Simulation summary

[hybrid DFT (HSE06)] GaP (gallium monophosphide), Te substitutional on P adjacent to H in an interstitial position (remark: Te_P–H_i(+2) is lower with its parts further apart): metastable transition level above valence band (+2/+1) = 1.12 eV, metastable transition level below conduction band (+2/+1) = 1.11 eV
[r²SCAN+rVV10] Sr3Au2Sb2 (C2/m): plasma frequency = 3.12 eV, rms Fermi velocity = 5.01 ×10⁵ m/s, resistivity times mean free path = 29.8 ×10⁻¹⁶ Ω m², lowest plasma frequency = 1.48 eV, highest plasma frequency = 4.06 eV, resistivity times mean free path along best axis = 18.0 ×10⁻¹⁶ Ω m²
[r²SCAN with spin–orbit coupling] NiAs-type magnesium telluride, holes in the valence band (remark: The undoped crystal's own electrons and holes change the coefficient by 10 μV/K or more up to 10¹⁸ per cm³ at 900 K, and the second set's often at heavier doping and lower temperature too. Those values hang on the gap, and on giving electrons and holes the same relaxation time. r2SCAN usually makes a gap too narrow. HSE06 gives these bands a gap of 1.24 eV): highest power factor over relaxation time (with a coefficient of at least 100 microvolt per K, 300 K) = 6.0 ×10¹⁰ W/(m K² s)
[r²SCAN+D3] amorphous Ga13Ge22Si9Se56 (remark: a learned potential made the glass): formation energy = -0.329 eV/atom
[DFT (r2SCAN)] YbIrSn (P-62m) (remark: metallic, and in good metals electrons carry most of the heat): bulk over shear modulus = 3.09, longitudinal sound speed = 3.60 km/s, transverse sound speed = 1.71 km/s, mean sound speed = 1.93 km/s, Debye temperature = 208 K, minimum lattice thermal conductivity = 0.52 W/(m K)
[r²SCAN+rVV10] ZrBr2Cl2 (P2/c): energy above hull = 8 meV/atom, cohesive energy = 4.18 eV/atom, density = 3.59 g/cm³
[r²SCAN+U] InFeAg2O4 (P-3m1): Curie Weiss temperature = -107 K
[DFT (r2SCAN)] Al12Pd7 (P3m1), He in an interstitial position: change of the cell's net moment with one He atom added = 0.00 μB
[DFT (r2SCAN)] VFe4 (Fmmm), (100) surface: surface energy = 2.44 J/m²
[BEEF-vdW] Zn2HgMgTe4 (P3m1): formation energy = -0.45 eV per atom
[DFT (r2SCAN)] Ga2NiZr2 (C2/m): magnetisation = 0.067 T, spin polarisation at Fermi level = -26 %
[r²SCAN+D3(BJ)] C3H12GaN (R3m) (remark: doubtful): hole mass (harmonic mean over directions) = 2.053 m_e
[DFT (r2SCAN)] IrSr2KH8 (P-3m1): energy above hull = 79 meV/atom, cohesive energy = 3.09 eV/atom, density = 4.31 g/cm³, formation energy with spin-orbit coupling = -0.566 eV/atom
[DFT (LDA)] CuAg2GeTe4 (I-42m) (remark: without LO-TO splitting): highest zone-center phonon = 207 cm⁻¹
[DFT (r2SCAN)] Sc3AgGa (Cmcm): log moment slope with log volume = -0.27, hydrostatic bulk modulus = 78.0 GPa
[hybrid DFT (HSE06)] Nb8AuSe20 (C2/m): sizes of the largest moments within atomic spheres (Nb) = 0.31 μB
[DFT (r2SCAN)] Pt4Ca3Ge4 (Immm): absorption of a small sphere in water (400 to 700 nm) = 16 μm²/μm³, absorption of a small sphere in water (700 to 1350 nm) = 7.4 μm²/μm³
[DFT (r2SCAN)] RhIr3Ga4 (P4/mmm): permittivity at 633 nm (ε1) = 3.3, permittivity at 633 nm (ε2) = 17
[hybrid DFT (HSE06)] CsHO (Cmc21), +1.5% biaxial strain in the (001) plane (remark: without LO-TO splitting): highest zone-center phonon = 3762 cm⁻¹
[DFT (r2SCAN)] RuSbTe (P21): energy above hull = 11 meV/atom, cohesive energy = 4.07 eV/atom, density = 8.67 g/cm³, formation energy with spin-orbit coupling = -0.360 eV/atom; vs lab value: RuSbTe (arsenopyrite type, P21/c): density = 8.87 g/cm³ (298 K, X-ray density)
[DFT-PBEsol] AuLaGe, (11-20) thin film, about 9 Å thick (on the ordered crystal's own axes), with Cu for the outermost Au: mean distance to the nearest neighbour = 2.631 Å, height between the outermost atoms = 6.755 Å, distance from a replaced site to the nearest atom of the rest of the film = 2.354 Å
[MACE-MPA-0 (machine-learned potential)] Sn2AsTe(11-20) surface (R-3m), 6.3 Å film: surface energy = 0.37 J/m²
[r²SCAN+U+rVV10] MnCl2·2H2O (C2/m): magnetic moment = 0.00 μB per atom
[hybrid DFT (HSE06)] Na2CsH3(100) surface (Immm), 8.2 Å film: surface electron affinity = 0.76 eV